Calculated properties

tetragonal Zr<sub>2</sub>TiGa<sub>3</sub> intermetallic [P4/mmm] / PBEsol+DMFT / electronic specific-heat coefficient γ: 13.884 mJ/(mol K²)
Ti2ZnAl3 [P63/mmc] / PBEsol+DMFT / electronic specific-heat coefficient γ: 11.490 mJ/(mol K²)
Mo7Pt [P4/mmm] / PBEsol+DMFT / electronic specific-heat coefficient γ: 24.304 mJ/(mol K²)
tetragonal CoNi<sub>4</sub> intermetallic [I4/m] / PBEsol+DMFT / electronic specific-heat coefficient γ: 136.60 mJ/(mol K²)